Calculated properties

Task: estimate the r2SCAN meta-GGA result for Ba2MoSnAs4 (space group P-1).
Answer: mean atomic volume 29.4 Å³ per atom

Q: What does r2SCAN meta-GGA give for intermetallic Al$_{2}$CoCu$_{2}$ (space group No. 139)?
A: The mean atomic volume is 11.9 Å³ per atom.

Task: estimate the r2SCAN meta-GGA result for intermetallic Fe$_{2}$Al (space group No. 139).
Answer: mean atomic volume 12.4 Å³ per atom

Task: estimate the r2SCAN meta-GGA result for AuGeS (space group Amm2).
Answer: mean atomic volume 21.8 Å³ per atom